crystal & symmetry & system & theory & remark & intragranular κ$_{lat}$ along the a axis (grain size 100 nm) [W/(m K)] & grain-interior phonon thermal conductivity parallel to b at 100 nm grain size [W/(m K)] & c-axis lattice thermal conductivity of a single 100 nm grain [W/(m K)] \\
\hline
InSbO4 & Cmmm & at 300 K & r²SCAN & - & 19 & 10 & 26 \\
PbO$_2$ & C2/m & T = 300 K & r²SCAN & - & 4.1 & 9.5 & 3.5 \\
defect chalcopyrite HgGa$_2$S$_4$ & - & T = 300 K & r²SCAN & - & 1.3 & 1.3 & 1.3 \\
Bi2Ir2NbSc & Pmn2_1 & at 300 K & r²SCAN & - & 4.9 & 4.1 & 4.9 \\
SnS & P$\bar{1}$ & T = 300 K & r²SCAN+rVV10 & - & 1.5 & 1.0 & 0.67 \\
PrZnSbO & P4/nmm & T = 600 K & r²SCAN & - & 1.9 & 1.9 & 0.65 \\
Cu$_2$Cr$_3$HfSe$_8$ & R$\bar{3}$m & T = 600 K & r²SCAN & metallic, and in good metals electrons carry most of the heat; the lattice part leaves out scattering by electrons, so may be too high & 1.6 & 1.6 & 1.3 \\
TiSnGeO$_6$ & P$\bar{3}$1c & T = 300 K & r²SCAN & - & 8.1 & 8.1 & 8.8 \\
SrEr$_2$O$_4$ & Pnma & T = 600 K & r²SCAN & - & 1.6 & 3.7 & 1.6 \\
Mn$_3$CrO$_6$ & R$\bar{3}$ & T = 300 K & r²SCAN+U & - & 4.5 & 4.5 & 4.2 \\
Cu$_2$FeSiS$_4$ & I$\bar{4}$2m & T = 600 K & r²SCAN & - & 2.1 & 2.1 & 1.8 \\
hexagonal perovskite Ba$_3$Cr$_2$WO$_9$ & - & T = 600 K & r²SCAN+U & - & 2.5 & 2.5 & 2.7 \\